## FrRhF6 [R-3, #148]
r2SCAN shifted to the HSE06 gap results
calculated optical absorption onset relative to Eg: 0.01 eV
photon energy at which the direct absorption coefficient reaches 10 μm⁻¹: 3.21 eV
α at 589 nm (direct transitions only): 3.8 per μm
limiting efficiency of a 0.5-micrometre-thick solar cell based on the direct absorption spectrum: 4.5 %